First-principles data

Compound	Symmetry	Functional	Minimum interatomic distance [Å]
CuKH<sub>2</sub>	C2/m, No. 12	PBEsol	1.696
Ga<sub>6</sub>P<sub>2</sub>As<sub>3</sub>Sb	Cm, No. 8	HSE06	2.380